## trigonal PtS2(0001) on top of trigonal GaAsO4(0001)
r2SCAN+rVV10 results
work of separation: 0.408 J/m²
shortest distance across: 2.38 Å
interface dipole: -0.842 eV

## P-3m1 Ti2O(0001) on P42/nmc Zn3P2(101)
r2SCAN+rVV10 results
remark: this method failed a lab check: work of separation
work of separation: 2.96 J/m²

## Pm-3m ZrRh3(110) on Pm-3m TiRe(110)
r2SCAN+rVV10 results
work of separation: 5.11 J/m²
shortest distance across: 2.40 Å
contact potential: -0.32 eV

## P63mc InN(10-10) on I41/a NbO2(100)
r2SCAN+rVV10 results
work of separation: 1.82 J/m²
shortest distance across: 1.91 Å
interface dipole: 0.63 eV

## tetragonal BaO2(001) on top of rhombohedral CaSnO3(10-14)
r2SCAN+rVV10 results
work of separation: 0.67 J/m²
shortest distance across: 2.36 Å
interface dipole: -1.18 eV

## hexagonal CdS(10-10) on top of InSe(0001) (P-6m2)
r2SCAN+rVV10 results
work of separation: 0.32 J/m²
shortest distance across: 3.07 Å
interface dipole: 0.65 eV

## tetragonal GeO2(101) on top of rhombohedral Ga2O3(10-11)
r2SCAN+rVV10 results
work of separation: 1.48 J/m²
shortest distance across: 1.84 Å
interface dipole: -0.14 eV

## I41/amd HfSiO4(101) on P-4m2 Si3Ge(112) [diamond structure (110)]
r2SCAN+rVV10 results
work of separation: 0.92 J/m²
shortest distance across: 1.74 Å
interface dipole: -0.78 eV

## cubic PrCd(100) on top of cubic KF(100)
r2SCAN+rVV10 results
remark: this method failed a lab check: work of separation
work of separation: 0.703 J/m²

## hexagonal Sr(0001) on top of cubic K2SiF6(111)
r2SCAN+rVV10 results
remark: this method failed a lab check: work of separation
work of separation: 0.114 J/m²

## orthorhombic WP2(010) on top of hexagonal TaB2(0001), lattice match 3
r2SCAN+rVV10 results
work of separation: 3.53 J/m²
shortest distance across: 2.36 Å
contact potential: 0.0519 eV

## rhombohedral KErS2(10-11) on top of tetragonal ZnGeP2(110)
r2SCAN+rVV10 results
work of separation: 0.56 J/m²
shortest distance across: 2.13 Å
interface dipole: -2.00 eV